| compound | symmetry | system | theory | result |
|---|---|---|---|---|
| ordered ZnSnSb0.5As1.5 | C2 | at 300 K | r2SCAN+rVV10 | median free path (heat carriers) 230 nm; median speed (heat carriers) 2.3 km/s; median lifetime (heat carriers) 87 ps |
| SnMnCaO4 | Imma | - | r2SCAN+U | largest atomic moment 4.26 μB; magnetisation 0.00 T; lead of parallel spins over the best other order -3 meV per magnetic atom |
| Fe2LaSr3O8 | Amm2 | - | r2SCAN+U | electron density of states mass 0.91 m_e; effective density of conduction states at 300 K 2.2e+19 per cm³; distance to the next conduction band of its spin 1.61 eV; hole mass 3.3 m_e; hole density of states mass 3.5 m_e; effective density of valence states at 300 K 1.7e+20 per cm³ |
| Ir9La2Ca | R-3m | - | DFT (r2SCAN) | permittivity at 633 nm (ε1) -5.9; permittivity at 633 nm (ε2) 32 |